When AlScIn2N4 (Cmmm) is calculated with r²SCAN, the unit cell volume is 181.1 Å³, the number of formula units Z is 2 and the volume per atom is 11.32 Å³.
When HfCoCuGa (P3m1) is calculated with r²SCAN, the unit cell volume is 169.3 Å³ and the number of atoms in the cell is 12.
We ran HSE06 on Ba2Bi2O5 (Ima2) and found that its unit cell volume (36 atoms) is 712.5 Å³.
When rhombohedral rubidium tantalate (RbTaO₃) (No. 160) is calculated with r²SCAN, the unit cell volume (hexagonal axes) is 199.5 Å³ and the number of formula units Z is 3.
We ran HSE06 on Ag2Al2Se3S (C2) and found that its unit cell volume is 382.2 Å³ and its number of atoms in the cell is 16.
When rhombohedral AlN₄Sc₂Y (No. 166) is calculated with r²SCAN, the unit cell volume (hexagonal axes) is 274.4 Å³ and the number of formula units Z is 3.
When orthorhombic Al₃Co₃Li₃NbV₂ (No. 44) is calculated with PET-OMat-S+D3(BJ) (machine-learned potential), the unit cell volume is 285.9 Å³ and the number of atoms in the cell is 24.
We ran r²SCAN on kyanite (Al2SiO5) (P-1) and found that its unit cell volume is 293.2 Å³ and its number of formula units Z is 4.
When A15 niobium-germanium is calculated with PET-OMat-S (machine-learned potential), the unit cell volume (8 atoms) is 138.3 Å³.
We ran PET-MAD-S 1.6 (machine-learned potential) on BaCaZr2O6 (P4/mmm) and found that its unit cell volume (10 atoms) is 143.4 Å³.
We ran rigid-ion Morse (force field) on orthorhombic MgO₄Zn₃ (No. 38) and found that its unit cell volume is 188.3 Å³ and its number of formula units Z is 2.
When tetragonal nickel selenide (NiSe) (No. 131) is calculated with r²SCAN, the unit cell volume is 74.08 Å³ and the number of formula units Z is 2.
When monoclinic Ge₃N₈Si₃ (No. 5) is calculated with PET-MAD-S 1.6 (machine-learned potential), the unit cell volume is 289.6 Å³ and the number of formula units Z is 2.
When Ir3Pd5 (P4/mmm) is calculated with r²SCAN, the unit cell volume is 117.3 Å³ and the number of atoms in the cell is 8.
When rhombohedral Cd₇Pb₂ (No. 166) is calculated with r²SCAN, the unit cell volume (hexagonal axes, Z = 6) is 1345 Å³.
We ran PBEsol on cuprostibite (dicopper antimonide) and found that its unit cell volume is 94.65 Å³, its number of atoms in the cell is 6 and its volume per atom is 15.78 Å³.
When tetragonal Ru₂SiV (No. 123) is calculated with r²SCAN, the unit cell volume (4 atoms) is 51.44 Å³ and the volume per atom is 12.86 Å³.
When rhombohedral BeMg₅SSe₅ (No. 146) is calculated with PET-MAD-S 1.6 (machine-learned potential), the unit cell volume (hexagonal axes, Z = 3) is 865.9 Å³ and the volume per atom is 24.05 Å³.
When tetragonal Ag₂CuGeSe₄ (No. 82) is calculated with r²SCAN, the unit cell volume is 383.8 Å³ and the number of formula units Z is 2.
We ran MACE-MPA-0 (machine-learned potential) on rock-salt LaTe (Fm-3m) and found that its unit cell volume is 272.7 Å³ and its number of atoms in the cell is 8.
We ran r²SCAN on trigonal AsH₆Si₃ (No. 147) and found that its unit cell volume is 495.6 Å³, its number of formula units Z is 2 and its volume per atom is 24.78 Å³.
We ran PBEsol on D019 Ni₃Sn and found that its unit cell volume (Z = 2) is 99.38 Å³ and its volume per atom is 12.42 Å³.
When orthorhombic Ni₅Pd (No. 65) is calculated with r²SCAN, the unit cell volume is 136.0 Å³ and the number of formula units Z is 2.
When Sc3VC4 (Immm) is calculated with r²SCAN, the unit cell volume (Z = 2) is 185.6 Å³.
When tetragonal strontium orthosilicate (Sr₂SiO₄) (No. 139) is calculated with r²SCAN, the unit cell volume (Z = 2) is 168.7 Å³ and the volume per atom is 12.05 Å³.
We ran r²SCAN on orthorhombic In₃La₂Sn (No. 25) and found that its unit cell volume (6 atoms) is 176.5 Å³ and its volume per atom is 29.42 Å³.
When cubic thallium vanadium sulfide (Tl₃VS₄) (No. 217) is calculated with r2SCAN+rVV10, the unit cell volume (Z = 2) is 422.2 Å³ and the volume per atom is 26.39 Å³.
We ran r²SCAN on PtIn (C2/m) and found that its unit cell volume (20 atoms) is 377.0 Å³.
When Zn11SnTe8Se4 (P1) is calculated with r2SCAN+rVV10, the unit cell volume is 644.6 Å³ and the number of formula units Z is 1.
When OsSb2O7 (Pc) is calculated with r2SCAN+rVV10, the unit cell volume (Z = 2) is 240.0 Å³.
We ran r²SCAN on trigonal BaGeIn (No. 156) and found that its unit cell volume is 95.22 Å³, its number of atoms in the cell is 3 and its volume per atom is 31.74 Å³.
When trigonal Ca₄I₁₀Pb₃Te₂ (No. 164) is calculated with r2SCAN+rVV10, the unit cell volume (19 atoms) is 749.6 Å³.